Calculated properties

CrHf$_2$Mg$_3$N$_6$ (C2/m) | DFT (r2SCAN) | Bader partial charge averaged over Mg sites: 1.72 e | Bader partial charge averaged over Cr sites: 1.69 e | Bader partial charge averaged over Hf sites: 2.36 e | Bader partial charge averaged over N sites: -1.93 e
Al$_4$Ba$_2$IrPd (Amm2) | DFT (r2SCAN) | Bader partial charge averaged over Ba sites: 1.18 e | Bader partial charge averaged over Ir sites: -4.16 e | Bader partial charge averaged over Pd sites: -2.88 e | Bader partial charge averaged over Al sites: 1.17 e
ordered EuI$_{1.5}$Br$_{0.5}$ (P3m1) | r²SCAN+rVV10 | Bader partial charge averaged over Eu sites: 1.48 e | Bader partial charge averaged over I sites: -0.73 e | Bader partial charge averaged over Br sites: -0.78 e
Ra5Po4S (Immm) | r²SCAN+rVV10 | Bader partial charge averaged over Ra sites: 1.43 e | Bader partial charge averaged over Po sites: -1.40 e | Bader partial charge averaged over S sites: -1.52 e